[r²SCAN] Fe4 Si1 (#87): Fe-site V_zz = -2.02 ×10²¹ V/m², iron electric field gradient (EFG) asymmetry parameter = 0.81, Si-site V_zz = 0.73 ×10²¹ V/m², silicon electric field gradient (EFG) asymmetry parameter = 0.00
[r²SCAN+rVV10] Hg1 Se1 Sn1 (#160): Sn-site V_zz = -15.2 ×10²¹ V/m², tin electric field gradient (EFG) asymmetry parameter = 0.00, Se-site V_zz = 4.26 ×10²¹ V/m², selenium electric field gradient (EFG) asymmetry parameter = 0.00
[r²SCAN+rVV10] C₂H₈CdN₄O₈Re₂S₂ (#14): Cd-site V_zz = -17.2 ×10²¹ V/m², cadmium electric field gradient (EFG) asymmetry parameter = 0.29, Re-site V_zz = -6.81 ×10²¹ V/m², rhenium electric field gradient (EFG) asymmetry parameter = 0.91, size of the Re NMR quadrupolar coupling C_Q = 320 MHz, highest nuclear quadrupole resonance frequency of rhenium = 85.8 MHz
[r²SCAN] Li3 Mn1 N3 Na1 (#148): Na-site V_zz = -0.24 ×10²¹ V/m², sodium electric field gradient (EFG) asymmetry parameter = 0.00, size of the Na NMR quadrupolar coupling C_Q = 0.611 MHz, highest nuclear quadrupole resonance frequency of sodium = 0.306 MHz, Li-site V_zz = -0.14 ×10²¹ V/m², lithium electric field gradient (EFG) asymmetry parameter = 0.51
[r²SCAN] Fe1 Zn15 (#187): Fe-site V_zz = -1.36 ×10²¹ V/m², iron electric field gradient (EFG) asymmetry parameter = 0.00
[r²SCAN] Ba3 In2 Mg7 (#10): In-site V_zz = 5.67 ×10²¹ V/m², indium electric field gradient (EFG) asymmetry parameter = 0.24, size of the In NMR quadrupolar coupling C_Q = 106 MHz, highest nuclear quadrupole resonance frequency of indium = 17.6 MHz
[r²SCAN] Mo3 Sn1 V4 (#123): V-site V_zz = -2.58 ×10²¹ V/m², vanadium electric field gradient (EFG) asymmetry parameter = 0.91, size of the V NMR quadrupolar coupling C_Q = 3.25 MHz, highest nuclear quadrupole resonance frequency of vanadium = 0.634 MHz, Sn-site V_zz = 1.86 ×10²¹ V/m², tin electric field gradient (EFG) asymmetry parameter = 0.00
[r²SCAN] Co1 Ge1 S1 (#14): Co-site V_zz = -5.25 ×10²¹ V/m², cobalt electric field gradient (EFG) asymmetry parameter = 0.18, size of the Co NMR quadrupolar coupling C_Q = 53.3 MHz, highest nuclear quadrupole resonance frequency of cobalt = 11.4 MHz, Ge-site V_zz = 12.5 ×10²¹ V/m², germanium electric field gradient (EFG) asymmetry parameter = 0.66
[r²SCAN] Ir2 Nb5 V1 (#115): V-site V_zz = -0.85 ×10²¹ V/m², vanadium electric field gradient (EFG) asymmetry parameter = 0.00, size of the V NMR quadrupolar coupling C_Q = 1.07 MHz, highest nuclear quadrupole resonance frequency of vanadium = 0.230 MHz
[r²SCAN] LiAtO3 (P63): O-site V_zz = 12.5 ×10²¹ V/m², oxygen electric field gradient (EFG) asymmetry parameter = 0.35, size of the O NMR quadrupolar coupling C_Q = 7.72 MHz, highest nuclear quadrupole resonance frequency of oxygen = 2.26 MHz
[r²SCAN+U] strontium cobalt vanadate (SrCo₂V₂O₈) (#110): Sr-site V_zz = 2.40 ×10²¹ V/m², strontium electric field gradient (EFG) asymmetry parameter = 0.66, size of the Sr NMR quadrupolar coupling C_Q = 17.7 MHz, highest nuclear quadrupole resonance frequency of strontium = 2.85 MHz, Co-site V_zz = 10.2 ×10²¹ V/m², cobalt electric field gradient (EFG) asymmetry parameter = 0.17
[r²SCAN] Ru2HfSb (P4/mmm): Ru-site V_zz = -2.97 ×10²¹ V/m², ruthenium electric field gradient (EFG) asymmetry parameter = 0.66, size of the Ru NMR quadrupolar coupling C_Q = 33.0 MHz, highest nuclear quadrupole resonance frequency of ruthenium = 9.23 MHz, Hf-site V_zz = -15.9 ×10²¹ V/m², hafnium electric field gradient (EFG) asymmetry parameter = 0.00
[r²SCAN] Ba2 Cr1 S6 Ta1 (#166): Cr-site V_zz = -0.54 ×10²¹ V/m², chromium electric field gradient (EFG) asymmetry parameter = 0.16, size of the Cr NMR quadrupolar coupling C_Q = 1.96 MHz, highest nuclear quadrupole resonance frequency of chromium = 0.985 MHz
[r²SCAN] P3 Sb1 Se2 Y6 (#12): Sb-site V_zz = 1.37 ×10²¹ V/m², antimony electric field gradient (EFG) asymmetry parameter = 0.03, size of the Sb NMR quadrupolar coupling C_Q = 18.0 MHz, highest nuclear quadrupole resonance frequency of antimony = 5.39 MHz, Se-site V_zz = -1.60 ×10²¹ V/m², selenium electric field gradient (EFG) asymmetry parameter = 0.80
[r²SCAN+U] La2NiO4 (Cmce): La-site V_zz = -14.8 ×10²¹ V/m², lanthanum electric field gradient (EFG) asymmetry parameter = 0.17, size of the La NMR quadrupolar coupling C_Q = 73.8 MHz, highest nuclear quadrupole resonance frequency of lanthanum = 15.8 MHz, Ni-site V_zz = 10.2 ×10²¹ V/m², nickel electric field gradient (EFG) asymmetry parameter = 0.02
[r²SCAN] Mg2Ni (Fddd): Ni-site V_zz = -5.36 ×10²¹ V/m², nickel electric field gradient (EFG) asymmetry parameter = 0.06, size of the Ni NMR quadrupolar coupling C_Q = 21.0 MHz, highest nuclear quadrupole resonance frequency of nickel = 10.5 MHz
[r²SCAN] ordered Ba₀.₅Sr₀.₅Zn₂ (#71): Ba-site V_zz = -7.39 ×10²¹ V/m², barium electric field gradient (EFG) asymmetry parameter = 0.19, size of the Ba NMR quadrupolar coupling C_Q = 42.2 MHz, highest nuclear quadrupole resonance frequency of barium = 21.2 MHz, Sr-site V_zz = -2.86 ×10²¹ V/m², strontium electric field gradient (EFG) asymmetry parameter = 0.84
[r²SCAN] Ru1 V7 (#229): Ru-site V_zz = 0.00 ×10²¹ V/m²
[r²SCAN] Bi2 O5 Sr2 (#46): Sr-site V_zz = 7.19 ×10²¹ V/m², strontium electric field gradient (EFG) asymmetry parameter = 0.60, size of the Sr NMR quadrupolar coupling C_Q = 53.0 MHz, highest nuclear quadrupole resonance frequency of strontium = 8.57 MHz
[r²SCAN] dichromium nitride (Cr₂N) (#60): Cr-site V_zz = 3.29 ×10²¹ V/m², chromium electric field gradient (EFG) asymmetry parameter = 0.44, size of the Cr NMR quadrupolar coupling C_Q = 11.9 MHz, highest nuclear quadrupole resonance frequency of chromium = 6.16 MHz, N-site V_zz = -0.79 ×10²¹ V/m², nitrogen electric field gradient (EFG) asymmetry parameter = 0.53
[r²SCAN] O12 Rb1 Ta3 Te2 (#57): Rb-site V_zz = 3.11 ×10²¹ V/m², rubidium electric field gradient (EFG) asymmetry parameter = 0.72, size of the Rb NMR quadrupolar coupling C_Q = 10.1 MHz, highest nuclear quadrupole resonance frequency of rubidium = 5.44 MHz, Te-site V_zz = -45.6 ×10²¹ V/m², tellurium electric field gradient (EFG) asymmetry parameter = 0.09
[r²SCAN+rVV10] Fr1 La1 Se3 Zn1 (#63): Zn-site V_zz = -4.64 ×10²¹ V/m², zinc electric field gradient (EFG) asymmetry parameter = 0.10, size of the Zn NMR quadrupolar coupling C_Q = 13.7 MHz, highest nuclear quadrupole resonance frequency of zinc = 4.10 MHz
[r²SCAN] F6 Li4 Na1 (#63): Na-site V_zz = 0.40 ×10²¹ V/m², sodium electric field gradient (EFG) asymmetry parameter = 0.85, size of the Na NMR quadrupolar coupling C_Q = 1.01 MHz, highest nuclear quadrupole resonance frequency of sodium = 0.564 MHz
[r²SCAN+rVV10] Cl6 Cs3 Na1 Rb2 (#12): Rb-site V_zz = 2.96 ×10²¹ V/m², rubidium electric field gradient (EFG) asymmetry parameter = 0.11, size of the Rb NMR quadrupolar coupling C_Q = 9.57 MHz, highest nuclear quadrupole resonance frequency of rubidium = 4.79 MHz, Na-site V_zz = 0.17 ×10²¹ V/m², sodium electric field gradient (EFG) asymmetry parameter = 0.50
[r²SCAN] Ni5Zn (C2/m): Zn-site V_zz = 2.26 ×10²¹ V/m², zinc electric field gradient (EFG) asymmetry parameter = 0.39, size of the Zn NMR quadrupolar coupling C_Q = 6.67 MHz, highest nuclear quadrupole resonance frequency of zinc = 1.95 MHz
[r²SCAN] Ca7Sb3N2 (Cmmm): N-site V_zz = -0.98 ×10²¹ V/m², nitrogen electric field gradient (EFG) asymmetry parameter = 0.31, size of the N NMR quadrupolar coupling C_Q = 0.484 MHz, highest nuclear quadrupole resonance frequency of nitrogen = 0.400 MHz
[r²SCAN] B2 Fe13 La3 (#191): B-site V_zz = -0.43 ×10²¹ V/m², boron electric field gradient (EFG) asymmetry parameter = 0.00, size of the B NMR quadrupolar coupling C_Q = 0.425 MHz, highest nuclear quadrupole resonance frequency of boron = 0.212 MHz
[r²SCAN+rVV10] Ag1 Br6 I2 Li1 (#2): I-site V_zz = 148 ×10²¹ V/m², iodine electric field gradient (EFG) asymmetry parameter = 0.09, size of the I NMR quadrupolar coupling C_Q = 2470 MHz, highest nuclear quadrupole resonance frequency of iodine = 740 MHz
[r²SCAN] Ca1 P1 Pt1 (#109): Ca-site V_zz = -0.23 ×10²¹ V/m², calcium electric field gradient (EFG) asymmetry parameter = 0.18, size of the Ca NMR quadrupolar coupling C_Q = 0.226 MHz, highest nuclear quadrupole resonance frequency of calcium = 0.048 MHz, P-site V_zz = -1.98 ×10²¹ V/m², phosphorus electric field gradient (EFG) asymmetry parameter = 0.39
[r²SCAN] B3 H12 Pa1 (#226): B-site V_zz = -0.28 ×10²¹ V/m², boron electric field gradient (EFG) asymmetry parameter = 0.28, size of the B NMR quadrupolar coupling C_Q = 0.274 MHz, highest nuclear quadrupole resonance frequency of boron = 0.139 MHz, H-site V_zz = 1.71 ×10²¹ V/m², hydrogen electric field gradient (EFG) asymmetry parameter = 0.22
[r²SCAN+rVV10] Rb2Au2UTe4 (C2/m): Rb-site V_zz = 1.11 ×10²¹ V/m², rubidium electric field gradient (EFG) asymmetry parameter = 0.65, size of the Rb NMR quadrupolar coupling C_Q = 3.58 MHz, highest nuclear quadrupole resonance frequency of rubidium = 1.91 MHz
[r²SCAN] AuZn2 (Cmcm): Zn-site V_zz = 2.11 ×10²¹ V/m², zinc electric field gradient (EFG) asymmetry parameter = 0.53, size of the Zn NMR quadrupolar coupling C_Q = 6.23 MHz, highest nuclear quadrupole resonance frequency of zinc = 1.78 MHz